Simulation summary

Mo2SeS3 (P-6m2) by r2SCAN+rVV10 → highest mode slope 3.1 cm-1/GPa, highest mode Gruneisen parameter 0.27, least Gruneisen parameter of modes from 50 cm-1 0.17, bulk modulus 40 GPa
4H-NbSe2 (P-6m2) by r2SCAN+rVV10 → highest mode slope 4.3 cm-1/GPa, highest mode Gruneisen parameter 0.49, least Gruneisen parameter of modes from 50 cm-1 0.12, bulk modulus 35 GPa [expt.: NbSe2 (P63/mmc): bulk modulus 41 GPa]
BaCuSi4O10 (P4/ncc, No. 130) by r2SCAN meta-GGA → highest mode slope 7.8 cm-1/GPa, highest mode Gruneisen parameter 0.53, least Gruneisen parameter of modes from 50 cm-1 -9.9, bulk modulus 88 GPa
zinc blende AlSb by r2SCAN+rVV10 → highest mode slope 6.3 cm-1/GPa, highest mode Gruneisen parameter 1.13, least Gruneisen parameter of modes from 50 cm-1 1.13, bulk modulus 57 GPa [expt.: bulk modulus 56 GPa]